According to r2SCAN with HSE06 band edges, a titanium atom occupying an aluminum lattice site (Ti_Al) in monoclinic Al2Si2O7 (No. 12) (remark: The perfect crystal gains by a distortion that a defect or a carrier set off in another calculation, so it is probably unstable at 0 K, and these numbers are for the undistorted form; Its formation energy is below zero at every Fermi level, so either the crystal takes up this defect in bulk, or a competing phase that would limit it isn't listed) has a donor level (+/0) above E_v of 3.18 eV, a donor level (+/0) below E_c of 4.12 eV, an acceptor level (0/−) above E_v of 5.74 eV, an acceptor level (0/−) below E_c of 1.55 eV, a transition level (−/3−) above E_v of 6.79 eV and a transition level (−/3−) below E_c of 0.50 eV. At the BEEF-vdW level, the (110) surface plane of tetragonal MoRhPt (No. 107) (film 3.9 angstroms in thickness) shows a N(E) within ~0.2 eV of E_F of 1.158 states/eV per atom.